{"compound": "lanthanum gallium antimonide (La10Ga3Sb3)", "space_group": "P-62m", "method": "r²SCAN", "energy above hull [meV/atom]": 59, "cohesive energy [eV/atom]": 4.28, "states at Fermi level [per eV per atom]": 0.85, "unenhanced Sommerfeld coefficient [mJ/(mol K²)]": 32.2, "density [g/cm³]": 6.21, "formation energy with spin-orbit coupling [eV/atom]": -0.820}
{"compound": "La5Ga2", "space_group": "Ibam", "method": "r²SCAN", "energy above hull [meV/atom]": 40, "cohesive energy [eV/atom]": 4.01, "states at Fermi level [per eV per atom]": 1.00, "unenhanced Sommerfeld coefficient [mJ/(mol K²)]": 16.59, "density [g/cm³]": 6.51}
{"compound": "barium rhodium iridium arsenide (BaRhIrAs2)", "space_group": "I-4m2", "method": "r²SCAN", "energy above hull [meV/atom]": 0.0, "cohesive energy [eV/atom]": 4.92, "states at Fermi level [per eV per atom]": 0.53, "unenhanced Sommerfeld coefficient [mJ/(mol K²)]": 6.20, "density [g/cm³]": 9.02, "formation energy with spin-orbit coupling [eV/atom]": -0.846}
{"compound": "chromium palladium carbide (Cr2Pd2C)", "space_group": "R-3m", "method": "r²SCAN", "energy above hull [meV/atom]": 100, "cohesive energy [eV/atom]": 4.58, "states at Fermi level [per eV per atom]": 0.72, "unenhanced Sommerfeld coefficient [mJ/(mol K²)]": 8.45, "density [g/cm³]": 8.92}
{"compound": "Ba-Rh-Sn compound Ba3Rh2Sn4", "space_group": "C2/m", "method": "r²SCAN", "energy above hull [meV/atom]": 59, "cohesive energy [eV/atom]": 4.02, "states at Fermi level [per eV per atom]": 0.54, "unenhanced Sommerfeld coefficient [mJ/(mol K²)]": 11.43, "density [g/cm³]": 6.69, "formation energy with spin-orbit coupling [eV/atom]": -0.686}
{"compound": "palladium iridium sulfide (Pd2IrS2)", "space_group": "Ibam", "method": "r²SCAN", "energy above hull [meV/atom]": 173, "cohesive energy [eV/atom]": 4.45, "states at Fermi level [per eV per atom]": 0.35, "unenhanced Sommerfeld coefficient [mJ/(mol K²)]": 4.20, "density [g/cm³]": 9.93, "formation energy with spin-orbit coupling [eV/atom]": -0.193}
{"compound": "Hf-Zr-Mn-Bi compound Hf3Zr3MnBi2", "space_group": "P-62m", "method": "r²SCAN", "energy above hull [meV/atom]": 88, "cohesive energy [eV/atom]": 5.11, "states at Fermi level [per eV per atom]": 0.47, "unenhanced Sommerfeld coefficient [mJ/(mol K²)]": 9.90, "density [g/cm³]": 10.66, "formation energy with spin-orbit coupling [eV/atom]": -0.207}
{"compound": "Ta6VFe", "space_group": "I4/mmm", "method": "r²SCAN", "energy above hull [meV/atom]": 74, "cohesive energy [eV/atom]": 7.12, "states at Fermi level [per eV per atom]": 0.83, "unenhanced Sommerfeld coefficient [mJ/(mol K²)]": 15.76, "density [g/cm³]": 14.92, "formation energy with spin-orbit coupling [eV/atom]": 0.008}
{"compound": "Y-Sc-Zn compound YSc2Zn2", "space_group": "P4/mbm", "method": "r²SCAN", "energy above hull [meV/atom]": 91, "cohesive energy [eV/atom]": 3.27, "states at Fermi level [per eV per atom]": 0.65, "unenhanced Sommerfeld coefficient [mJ/(mol K²)]": 7.70, "density [g/cm³]": 4.73}
{"compound": "Ag2Mn3O8", "space_group": "C2/m", "method": "r²SCAN+U", "energy above hull [meV/atom]": 36, "states at Fermi level [per eV per atom]": 0.21, "unenhanced Sommerfeld coefficient [mJ/(mol K²)]": 6.4, "density [g/cm³]": 5.77}
{"compound": "strontium calcium tantalum oxide (Sr2CaTaO6)", "space_group": "C2/m", "method": "r²SCAN", "energy above hull [meV/atom]": 102, "cohesive energy [eV/atom]": 6.10, "states at Fermi level [per eV per atom]": 0.61, "unenhanced Sommerfeld coefficient [mJ/(mol K²)]": 14.4, "density [g/cm³]": 5.67, "formation energy with spin-orbit coupling [eV/atom]": -3.037}
{"compound": "NdCoSi2", "space_group": "Cmcm", "method": "r²SCAN", "energy above hull [meV/atom]": 0.0, "states at Fermi level [per eV per atom]": 0.47, "unenhanced Sommerfeld coefficient [mJ/(mol K²)]": 4.40, "density [g/cm³]": 6.29}